Simulation summary

CaZnAlGe2 in P3m1
functional: r²SCAN
conventional cell volume: 106.6 Å³
number of formula units Z: 1

Cu1 Se3 Sr1 V1 in P21/m
functional: r²SCAN
conventional cell volume: 265.4 Å³
number of atoms in the cell: 12